When SnO2 in R32, no. 155 is calculated with PBEsol+D3(BJ), the unit cell volume (hexagonal axes, Z = 9) is 685.7 Å³.
We ran r2SCAN on Hf6Cr5Si7 in Pnma, no. 62 and found that its unit cell volume (Z = 4) is 1112 Å³.
When LaPt5Sb in R-3m is calculated with r2SCAN, the unit cell volume (hexagonal axes, Z = 6) is 789.6 Å³ and the volume per atom is 18.80 Å³.
When Mg3Hg2Be5F20 in Fddd, no. 70 is calculated with r2SCAN, the unit cell volume is 2597 Å³ and the number of atoms in the cell is 240.
When MgCuAs in P4/nmm, no. 129 is calculated with r2SCAN, the unit cell volume (Z = 2) is 98.28 Å³.
We ran r2SCAN on Li3LaSb2 in P-3m1, no. 164 and found that its unit cell volume is 139.3 Å³ and its number of formula units Z is 1.
When rutile TiO2 in P4_2/mnm, no. 136 is calculated with AM05, the unit cell volume (6 atoms) is 62.04 Å³.
We ran SG4 on Pb4CdSTe4 in R-3m, no. 166 and found that its unit cell volume (hexagonal axes) is 904.4 Å³, its number of atoms in the cell is 30 and its volume per atom is 30.15 Å³.
We ran PBEsol on Hf2Ni2Au in P4/mbm and found that its unit cell volume (10 atoms) is 154.8 Å³ and its volume per atom is 15.48 Å³.
When ScAlO3 in C2/m, no. 12 is calculated with PBE, the unit cell volume is 213.4 Å³ and the number of atoms in the cell is 20.
When ZrRh2Ag in P4/mmm, no. 123 is calculated with PBEsol, the unit cell volume is 62.44 Å³ and the number of formula units Z is 1.
When FrFeSe2 in C2/c, no. 15 is calculated with r²SCAN+rVV10, the unit cell volume (Z = 4) is 529.1 Å³.
We ran r²SCAN+rVV10 on CuAu-ordered InAlAs2 in P-4m2, no. 115 and found that its unit cell volume is 100.9 Å³ and its number of formula units Z is 1.
When Mg2SSe in R3m, no. 160 is calculated with PET-OMat-S (machine-learned potential), the unit cell volume (hexagonal axes) is 299.8 Å³, the number of atoms in the cell is 12 and the volume per atom is 24.98 Å³.
When ScCo2Al in Pm-3m, no. 221 is calculated with r2SCAN (remark: doubtful: the cells may be in different spin or electronic states, so their differences needn't come from the stated change), the unit cell volume (Z = 4) is 208.6 Å³ and the volume per atom is 13.04 Å³.
We ran r2SCAN on Ag7ZrF15 in R3m, no. 160 and found that its unit cell volume (hexagonal axes, Z = 3) is 1003 Å³.
We ran PBE on cubic ZnS and found that its unit cell volume (8 atoms) is 161.6 Å³.
We ran PBE+D3(BJ) on Hf2Ta2TiSe10 in P3m1, no. 156 and found that its unit cell volume (Z = 1) is 331.6 Å³ and its volume per atom is 22.10 Å³.
We ran r²SCAN+rVV10 on Ca2SnS4 in Cmmm, no. 65 and found that its unit cell volume (Z = 2) is 348.6 Å³ and its volume per atom is 24.90 Å³.
We ran LDA on delafossite PdCoO2 in R-3m and found that its unit cell volume (hexagonal axes) is 117.7 Å³ and its number of formula units Z is 3.
We ran r²SCAN+D3(BJ) on Cu3AgGe2S4Te2 in P1, no. 1 and found that its unit cell volume is 257.4 Å³ and its number of atoms in the cell is 12.
We ran r2SCAN on Hf2Co7 in Fmmm, no. 69 and found that its unit cell volume is 461.2 Å³, its number of formula units Z is 4 and its volume per atom is 12.81 Å³.
When BaAuAl2 in R3m, no. 160 is calculated with r2SCAN, the unit cell volume (hexagonal axes) is 319.4 Å³ and the number of formula units Z is 3.
We ran r2SCAN on Rb3Ga5Al4 in I-4m2, no. 119 and found that its unit cell volume is 607.4 Å³, its number of atoms in the cell is 24 and its volume per atom is 25.31 Å³.
When CsGaCdBr6 in P312, no. 149 is calculated with PBEsol, the unit cell volume (Z = 1) is 329.0 Å³.
We ran GFN1-xTB (tight binding) on CuAu-ordered GaAlAs2 and found that its unit cell volume is 91.21 Å³ and its number of formula units Z is 1.
When In2Al2PSb2As in Pmm2, no. 25 is calculated with PBEsol, the unit cell volume is 221.9 Å³ and the number of formula units Z is 1.
When SrNiInF7 in C2/c, no. 15 is calculated with PBE+U, the unit cell volume is 543.2 Å³, the number of atoms in the cell is 40 and the volume per atom is 13.58 Å³.
When Ba2AuGe in Amm2 is calculated with PBE, the unit cell volume is 273.6 Å³ and the number of formula units Z is 2.
When TiMoReS6 in Cm, no. 8 is calculated with rVV10, the unit cell volume is 333.5 Å³ and the number of atoms in the cell is 18.
We ran r2SCAN on Sc5MnCu4 in P4/mmm, no. 123 and found that its unit cell volume (Z = 1) is 173.7 Å³ and its volume per atom is 17.37 Å³.
When Mg4ClF7 in Pm is calculated with mBEEF, the unit cell volume is 163.5 Å³ and the number of atoms in the cell is 12.